First-principles data

When Ir₂Cu₂Ag in C2/m is calculated with hybrid DFT (HSE06), the volume of the conventional unit cell (Z = 2) is 139.7 Å³.
We ran DFT (r2SCAN) on zircon-type BNbO₄ and found that its cell volume is 213.0 Å³, its number of formula units Z is 4 and its volume per atom is 8.876 Å³.
When Sr₂ZrTiO₆ in P4/mcc is calculated with DFT-PBE, the unit cell volume is 267.3 Å³ and the number of atoms in the cell is 20.
When BaGeP in P6̄m2 is calculated with PBEsol+D3(BJ), the volume of the conventional unit cell (3 atoms) is 74.78 Å³.
When SnWO₅ in Cm is calculated with DFT-PBEsol, the conventional cell volume (14 atoms) is 196.5 Å³ and the volume per atom is 14.03 Å³.
We ran DFT-PBE on CsAl(SeO₃)₂ in P6₃mc and found that its cell volume V (Z = 2) is 363.0 Å³ and its volume per atom is 18.15 Å³.
We ran DFT (r2SCAN) on Ti₂Be₁₇ in R3̄m and found that its cell volume V (hexagonal axes) is 499.3 Å³, its number of atoms in the cell is 57 and its volume per atom is 8.760 Å³.
We ran DFT (r2SCAN) on ErV₆Sn₆ in P6/mmm and found that its cell volume (13 atoms) is 238.3 Å³.
We ran r2SCAN+rVV10 on C₁₈H₁₈Cu₃N₁₈Na₂O₆ in P1̄ and found that its conventional cell volume is 693.5 Å³ and its number of atoms in the cell is 65.
When C₁₄H₁₃AuClN₃ in P1̄ is calculated with r2SCAN+rVV10, the volume of the unit cell (64 atoms) is 664.3 Å³.
When MgZnO₂ in Pmn2₁ is calculated with DFT (r2SCAN), the volume of the conventional unit cell is 98.58 Å³ and the number of formula units Z is 2.
When Mn3NiGe3 in Pnma is calculated with DFT (r2SCAN), the cell volume V is 426.2 Å³ and the number of atoms in the cell is 28.